Simulation summary

* PtNiSi2 (Pmn21): MACE-MPA-0 (machine-learned potential) unit cell volume (Z = 2) 110.4 Å³
* VGe2 (I4/mmm, #139): SCAN+rVV10 unit cell volume 84.90 Å³, number of atoms in the cell 6